Simulation summary

CaHP (No. 62); PET-MAD-S 1.6 (machine-learned potential); unit cell volume (12 atoms): 211.9 Å³
CsHgAlF6 (P312); OFR2; unit cell volume: 168.7 Å³; number of atoms in the cell: 9
(NH4)2SrFe(CN)6·2H2O (No. 15); r²SCAN+rVV10; unit cell volume: 1294 Å³; number of formula units Z: 4
In2Ag2Te3Se (No. 7); HSE06; unit cell volume: 522.7 Å³; number of formula units Z: 2; volume per atom: 32.67 Å³
InIrCa4 (No. 2); r2SCAN; unit cell volume (Z = 2): 356.0 Å³
KYCoO3 (Imm2); MACE-MPA-0 (machine-learned potential); unit cell volume (Z = 2): 167.7 Å³
HgZn2SSe2 (No. 119); PET-OMat-S (machine-learned potential); unit cell volume: 295.1 Å³; number of formula units Z: 2
Cu2AcSrF8 (No. 82); r2SCAN; unit cell volume: 367.2 Å³; number of atoms in the cell: 24; volume per atom: 15.30 Å³
NaS2F2 (No. 12); r2SCAN; unit cell volume: 163.6 Å³; number of atoms in the cell: 10
Ge5S2Se3 (No. 12); PBEsol; unit cell volume: 410.0 Å³; number of formula units Z: 2
Pb3ZnS3Se (No. 38); PBEsol; unit cell volume (Z = 2): 383.6 Å³
Ga3N2As (No. 186); LDA; unit cell volume: 171.2 Å³; number of atoms in the cell: 12
Ta3WSe8 (No. 187); rev-vdW-DF2; unit cell volume (Z = 1): 261.5 Å³
TiHf3C3N (No. 38); PBEsol; unit cell volume: 183.6 Å³; number of formula units Z: 2; volume per atom: 11.48 Å³
Sc4SiS2 (No. 63); r2SCAN; unit cell volume (28 atoms): 539.8 Å³
Ba5PdZn2 (Fmmm); r2SCAN; unit cell volume: 2518 Å³; number of atoms in the cell: 64
Fe6InGe (P4/mmm); HSE06 (remark: doubtful: it relaxed to a cell whose proportions differ from the given one's by over 8%); unit cell volume: 110.8 Å³; number of formula units Z: 1
AgTi3S6 (No. 148); PBEsol; unit cell volume (hexagonal axes): 554.6 Å³; number of formula units Z: 3; volume per atom: 18.49 Å³
Nb2N2SO (No. 2); HSE06; unit cell volume: 144.8 Å³; number of atoms in the cell: 12
WCo2Si2 (No. 69); r²SCAN+rVV10; unit cell volume: 240.8 Å³; number of atoms in the cell: 20
SrSiF (No. 12); PBEsol; unit cell volume (Z = 4): 236.5 Å³; volume per atom: 19.70 Å³
Zn3Mg3As4 (No. 111); PBE; unit cell volume: 224.4 Å³; number of formula units Z: 1
CdCaS2O8 (No. 38); SevenNet-l3i5 (machine-learned potential); unit cell volume (24 atoms): 312.6 Å³
AlN (No. 216); r²SCAN+D4; unit cell volume (8 atoms): 82.80 Å³
LiGeBiSe3 (P3m1); LDA; unit cell volume (6 atoms): 134.6 Å³
YCsGe2Cl8 (No. 2); r²SCAN+rVV10; unit cell volume: 368.0 Å³; number of atoms in the cell: 12
PrSiAs3 (No. 33); r2SCAN; unit cell volume: 949.2 Å³; number of atoms in the cell: 40
Au4RuSc5 (No. 123); PET-OMat-S (machine-learned potential); unit cell volume: 190.4 Å³; number of atoms in the cell: 10
LuNaTe2 (No. 166); r²SCAN+rVV10; unit cell volume (hexagonal axes): 361.2 Å³; number of formula units Z: 3
IrRh2K3Se6 (No. 12); r2SCAN; unit cell volume (Z = 2): 549.1 Å³; volume per atom: 22.88 Å³
Ti2GeN (No. 194); PET-OMat-S (machine-learned potential); unit cell volume: 103.5 Å³; number of atoms in the cell: 8; volume per atom: 12.94 Å³
tetragonal CuSrO2; r²SCAN+rVV10; unit cell volume: 52.00 Å³; number of atoms in the cell: 4; volume per atom: 13.00 Å³